Simulation summary

According to PET-OMAD-S (machine-learned potential), GaGeSb in P-3m1 has a conventional cell volume of 160.9 Å³ and a number of formula units Z of 2.

At the r2SCAN+rVV10 level, Cs₂KInSb₂ in Ibam shows a unit cell volume of 1008 Å³, a number of atoms in the cell of 24 and a volume per atom of 41.99 Å³.

At the r2SCAN+rVV10 level, ScRu₂Sb in Fm-3m shows a unit cell volume (16 atoms) of 253.1 Å³.

According to rMS-RPBEl, ordered MgS₀.₂₅Te₀.₇₅ in R3m has a unit cell volume (hexagonal axes) of 765.1 Å³, a number of atoms in the cell of 24 and a volume per atom of 31.88 Å³.

According to r2SCAN, MgMn₆O₁₂ in Cc has a unit cell volume of 772.9 Å³ and a number of atoms in the cell of 76.

At the PBEsol level, YScCu₂O₂Te₂ in P4mm shows a volume of the unit cell of 137.4 Å³ and a number of atoms in the cell of 8.

At the r2SCAN level, Na₂Pt₂In in P-3m1 shows a unit-cell volume (Z = 1) of 107.7 Å³.

According to r2SCAN+rVV10, LiZn₃InS₅ in C2 has a unit cell volume of 819.2 Å³ and a number of atoms in the cell of 40.